* La3Ni2Ag4 in C2/m: r2SCAN meta-GGA unscreened plasma energy of free electrons 3.31 eV, least unscreened plasma energy over polarisations 3.03 eV, lowest plasmon 10.61 eV, plasmonic quality −ε1/ε2 at 633 nm 0.29, sunlight absorbed by an opaque piece 40 %, daylight through a 10 nm film 29 %
* Al3AsB4N6 in R3m: DFT (PBEsol) volume 8.9 Å³ per atom
* GaS3Y in Ama2, Zr atom occupying an Y lattice site: r2SCAN+rVV10 with HSE06 band edges (remark: further charges may be stable) zero phonon line (hole capture at charge 0) 2.02 eV, relaxation energy (hole capture at charge 0) 0.33 eV, mean phonon energy (hole capture at charge 0) 36 meV, lower bound on the Huang Rhys factor (hole capture at charge 0) 9.3, classical barrier to nonradiative capture (hole capture at charge 0) 2.13 eV, emission peak if radiative (hole capture at charge 0) 1.69 eV
* ordered Mg3In0.75Al0.25 in P4/mmm: r2SCAN meta-GGA wavelength (dip in reflectance) 550 nm, reflectance (dip in reflectance) 81 %
* CuRu3Ti4 in Pmmm: r2SCAN meta-GGA permittivity at 633 nm (ε1) 13, permittivity at 633 nm (ε2) 24
* Ir3Lu5 in P6_3/mcm: r2SCAN meta-GGA unscreened plasma energy of free electrons 2.55 eV, lowest plasmon 14.13 eV, plasmonic quality −ε1/ε2 at 633 nm 0.16, sunlight absorbed by an opaque piece 42 %, daylight through a 10 nm film 24 %, width of hyperbolic range 0.00 eV
* Ge2Ir3SiTi3 in P-62m: r2SCAN meta-GGA bulk modulus 220 GPa
* Ga(IO3)3 in P63, (10-10) surface: r2SCAN meta-GGA surface energy 0.45 J/m²
* C8HF7N2 in P3_2: r2SCAN+rVV10 energy above hull 268 meV/atom, cohesive energy 5.21 eV/atom, density 2.08 g/cm³
* Ag2BaCaP2 in P-3m1, electrons in the conduction band: HSE06+SOC Seebeck coefficient at 600 K (doping 1e+18 per cm³) -487 μV/K, Seebeck coefficient at 600 K (doping 1e+19 per cm³) -444 μV/K, Seebeck coefficient at 600 K (doping 1e+20 per cm³) -255 μV/K, Seebeck coefficient at 600 K (doping 1e+21 per cm³) -97 μV/K
* MgAlO(PO4) in P21/c, holes: r2SCAN+SOC (remark: The holes are so heavy that they may hop rather than move in bands, which the calculation assumes) highest power factor over relaxation time (300 K) 9.5 ×10¹⁰ W/(m K² s), highest power factor over relaxation time (900 K) 14 ×10¹⁰ W/(m K² s)
* ScHfAl2 in P4/mmm: r2SCAN meta-GGA magnetic moment 0.00 μB per atom
* As2CdSn2 in R-3m, +1.5% shear strain between [11-20] and [1-100]: TM density of states within about 0.2 eV of the Fermi level 0.291 states/eV per atom
* GeO2(110) (P4_2/mnm)/GaAs(110) (F-43m) interface: r2SCAN+rVV10 work of separation 0.666 J/m², shortest distance across 1.90 Å, interface dipole 1.90 eV
* ZnS(100) (F-43m)/MnSe(100) (Fm-3m) interface: r2SCAN+rVV10 work of separation 0.95 J/m², shortest distance across 2.64 Å, interface dipole 0.27 eV
* La6WO12 in R-3, electrons: HSE06+SOC (remark: The electrons are so heavy that they may hop rather than move in bands, which the calculation assumes) Seebeck coefficient at 300 K (doping 1e+18 per cm³) -754 μV/K, Seebeck coefficient at 300 K (doping 1e+19 per cm³) -555 μV/K, Seebeck coefficient at 300 K (doping 1e+20 per cm³) -356 μV/K, Seebeck coefficient at 300 K (doping 1e+21 per cm³) -148 μV/K
* LiCm5S8 in I-4: r2SCAN shifted to the HSE06 gap computed onset above band gap 0.36 eV, onset of direct absorption at 10 per μm 3.23 eV, direct absorption at 589 nm 0.00 per μm, efficiency of an ideal solar cell 0.5 μm thick by direct absorption 8.0 %
* CeCl6Pt in C2/m: r2SCAN+rVV10 volume 27.2 Å³ per atom
* cubic Laves phase Cr2Nb, +1.2% uniaxial strain along [110]: r2SCAN meta-GGA (remark: without LO-TO splitting) highest zone-center phonon 406 cm⁻¹
* CaGe2HfO7 in C2: r2SCAN meta-GGA field gradient Vzz (Ca) 5.51 ×10²¹ V/m², field gradient's asymmetry (Ca) 0.61, quadrupole coupling size (Ca) 5.44 MHz, highest NQR line (Ca) 1.12 MHz, field gradient Vzz (Hf) -14.3 ×10²¹ V/m², field gradient's asymmetry (Hf) 0.69
* amorphous antimony-tellurium-selenium (36 at.% Sb, 39 at.% Te and 25 at.% Se): r2SCAN+rVV10 (remark: a learned potential made the glass) density 5.614 g/cm³, Young's modulus 20.403 GPa, mean coordination 2.592, mean bond length 2.789 Å, formation energy -0.070 eV/atom
* chalcopyrite copper indium ditelluride, -3% uniaxial strain along [100]: r2SCAN meta-GGA energy relative to the unstrained cell 3.095 meV/atom, uniaxial stress, positive in tension -1.049 GPa
* In10Sn4Bi in I4/m: HSE06 hybrid DFT (remark: doubtful) density of states within about 0.4 eV of the Fermi level 0.396 states/eV per atom
* zinc(II) nitrate in Pa-3: r2SCAN meta-GGA electron density of states mass 29 m_e, effective density of conduction states at 300 K 3.8e+21 per cm³, distance to the next conduction band 0.00 eV, hole mass 4.6 m_e, hole density of states mass 8.4 m_e, effective density of valence states at 300 K 6.1e+20 per cm³
* InNi4Sc in F-43m: r2SCAN meta-GGA states at the Fermi level per eV per atom of its element (Sc 3d) 0.33, states at the Fermi level per eV per atom of its element (Ni 3d) 0.78, states at the Fermi level per eV per atom of its element (In 5s) 0.055, states at the Fermi level per eV per atom of its element (In 5p) 0.42
* Fr3KPo2 in P-4m2: r2SCAN+rVV10 nearest neighbours (Fr–Po) 3.83 Å, nearest neighbours (K–Po) 3.83 Å
* CaO8ThV2 in I-4m2: HSE06 hybrid DFT computed least direct gap 4.56 eV, computed band gap with spin-orbit coupling 4.56 eV
* Al4Rh2O9 in C2/m: Boltzmann equation in r2SCAN share of the lattice thermal conductivity that is tunnelling between modes at 300 K by the Boltzmann equation in r2SCAN 2.54 %, ratio of the best direction's lattice thermal conductivity to the worst's at 300 K by the Boltzmann equation in r2SCAN 2.32, lattice thermal conductivity in its worst direction at 300 K by the Boltzmann equation in r2SCAN 17.51 W/(m K), mean width of the phonons, as a share of their frequency, at 300 K by the Boltzmann equation in r2SCAN 0.70 %, mean lattice thermal conductivity in r2SCAN at 300 K 28.7 W/(m K)
* amorphous As26Te50Se24: r2SCAN+rVV10 (remark: a learned potential made the glass) density 5.19 g/cm³
* C16H9NO6 in Pc: r2SCAN+rVV10 shifted to the HSE06 gap computed onset above band gap 0.19 eV, onset of direct absorption at 10 per μm 2.77 eV, direct absorption at 589 nm 0.00 per μm, efficiency of an ideal solar cell 0.5 μm thick by direct absorption 6.1 %
* NpRb2S6Y2 in C2/m: r2SCAN+rVV10 formation energy -2.09 eV per atom
* BiO4Pa in I4_1/amd: r2SCAN meta-GGA mean Bader basin volume (Bi) 16.2 Å³, mean Bader basin volume (Pa) 15.3 Å³, mean Bader basin volume (O) 12.6 Å³